First-principles data

r²SCAN+rVV10 gives monoclinic Ga1 S3 Te1 in P2_1/c, monoclinic (temperature: 300 K) a median speed (heat carriers along the best direction) of 1.2 km/s and a median lifetime (heat carriers along the best direction) of 6.4 ps. r²SCAN+rVV10 predicts that rhombohedral K1 La1 Te2 in R-3m, rhombohedral (temperature: 300 K) has a median speed (heat carriers along the best direction) of 1.1 km/s and a median lifetime (heat carriers along the best direction) of 15 ps. DFT-r2SCAN gives orthorhombic Ni3 S8 Ta2 in Pbam, orthorhombic (temperature: 600 K) a median speed (heat carriers along the best direction) of 2.4 km/s and a median lifetime (heat carriers along the best direction) of 11 ps. r²SCAN+rVV10 predicts that trigonal F1 Rh1 Se1 in P3m1, trigonal (temperature: 600 K) has a median speed (heat carriers along the best direction) of 2.4 km/s and a median lifetime (heat carriers along the best direction) of 5.4 ps. DFT-r2SCAN gives KLi2As in Pmmn (at 300 K) a median speed (heat carriers along the worst direction) of 1.5 km/s and a median lifetime (heat carriers along the worst direction) of 7.1 ps. DFT-r2SCAN gives Sr4LaO(BO3)3 in Cm (at 300 K) a median speed (heat carriers) of 2.4 km/s. r²SCAN+U predicts that orthorhombic F1 Mn2 O3 in Amm2, orthorhombic (temperature: 300 K) has a median speed (heat carriers along the best direction) of 3.8 km/s and a median lifetime (heat carriers along the best direction) of 6.6 ps. DFT-r2SCAN gives jeremejevite (Al6(BO3)5F3) (temperature: 300 K) a median speed (heat carriers along the worst direction) of 3.2 km/s and a median lifetime (heat carriers along the worst direction) of 13 ps. DFT-r2SCAN gives YbClF in P4/nmm (at 300 K) a median speed (heat carriers along the best direction) of 1.6 km/s and a median lifetime (heat carriers along the best direction) of 5.4 ps. r²SCAN+rVV10 predicts that orthorhombic digallium pentatelluride in Cmc2_1, orthorhombic (temperature: 300 K) has a median speed (heat carriers along the worst direction) of 0.93 km/s and a median lifetime (heat carriers along the worst direction) of 42 ps. r²SCAN+U gives orthorhombic Bi1 Ca2 Mn1 O6 in Cmc2_1, orthorhombic (temperature: 600 K) a median speed (heat carriers along the worst direction) of 1.7 km/s and a median lifetime (heat carriers along the worst direction) of 2.3 ps.